Calculated properties

[HSEsol] 2H-WSe2 (P63/mmc): unit cell volume = 123.0 Å³, number of formula units Z = 2
[PET-OMAD-S+D3(BJ) (machine-learned potential)] CdS (P42/mnm): unit-cell volume (Z = 4) = 202.0 Å³
[r²SCAN+rVV10] TlBiS2 (R-3m): cell volume (hexagonal axes, Z = 3) = 321.0 Å³
[r²SCAN] AgGe2BO6 (C2/c): cell volume V = 504.4 Å³, number of formula units Z = 4
[r²SCANh] SrGa2S4 (Fddd): cell volume (Z = 32) = 5293 Å³
[PET-OMat-S (machine-learned potential)] FeNiB (Ima2): volume of the conventional unit cell (Z = 4) = 107.0 Å³
[PBE+D3(BJ)] Bi4Se5Te (C2/m): unit cell volume = 579.7 Å³, number of atoms in the cell = 20
[r²SCAN] Sc2Zr3Ge4 (Pnma): conventional cell volume (Z = 4) = 713.5 Å³
[GGA-PBE] RhCo (P4/mmm): volume of the conventional unit cell = 25.39 Å³, number of formula units Z = 1
[r²SCAN] Ti12SnPb3 (Imm2): volume of the conventional unit cell (Z = 2) = 583.6 Å³
[MS2] CsCl-type LiHg: cell volume V (Z = 1) = 34.84 Å³
[AM05] AlGa2P2Sb (Cm): conventional cell volume (12 atoms) = 273.9 Å³
[SevenNet-l3i5 (machine-learned potential)] Mo3W3Pt2 (R32): unit-cell volume (hexagonal axes) = 382.7 Å³, number of atoms in the cell = 24
[r²SCAN] WNiSi (Pnma): cell volume (Z = 4) = 150.4 Å³, volume per atom = 12.53 Å³
[PET-OMat-S (machine-learned potential)] fcc Fe (Fm-3m) (remark: not the ground state): conventional cell volume (4 atoms) = 41.33 Å³
[GGA-PBE] PdTe2 (Pa-3): unit cell volume (12 atoms) = 298.9 Å³
[PBE0] anatase-type SnO2 (I41/amd): volume of the unit cell (Z = 4) = 162.3 Å³
[PET-OMat-S (machine-learned potential)] InTlAlAs3 (Cm): unit cell volume = 337.2 Å³, number of formula units Z = 2, volume per atom = 28.10 Å³
[r²SCAN] Mg3Ni2Si2 (Immm): volume of the unit cell (14 atoms) = 217.3 Å³
[r²SCAN+rVV10] SnS (P213): unit cell volume = 1084 Å³, number of atoms in the cell = 40
[r²SCAN] Re2Al (I4/mmm): unit-cell volume = 85.14 Å³, number of atoms in the cell = 6
[rVV10] GeGa2Te4 (R3m): unit-cell volume (hexagonal axes) = 598.9 Å³, number of formula units Z = 3
[r²SCAN] In2Al2As3Bi (Pmm2): unit cell volume = 221.5 Å³, number of atoms in the cell = 8, volume per atom = 27.68 Å³
[GGA-PBEsol] white tin (Sn): unit cell volume (4 atoms) = 107.4 Å³
[r²SCAN+rVV10] Ba2Ti11O24 (P1): cell volume V (Z = 1) = 444.7 Å³, volume per atom = 12.02 Å³
[GGA-PBE] GaAlP2 (R3m): cell volume (hexagonal axes, 12 atoms) = 250.4 Å³
[r²SCAN+rVV10] PdS2 (C2/m): cell volume (18 atoms) = 338.8 Å³
[N12] CsTl2TaO4 (Cm): cell volume V (Z = 2) = 382.2 Å³
[r²SCAN] Pt2Au (P-3m1): unit cell volume = 47.88 Å³, number of atoms in the cell = 3
[HSE] VB (I41/amd): conventional cell volume = 140.8 Å³, number of formula units Z = 8, volume per atom = 8.802 Å³
[r²SCAN] BaAu2P4 (C222): volume of the conventional unit cell = 353.2 Å³, number of atoms in the cell = 14, volume per atom = 25.23 Å³
[r²SCAN+U+rVV10] MgFeOCl3 (P21/m): volume of the unit cell = 235.0 Å³, number of atoms in the cell = 12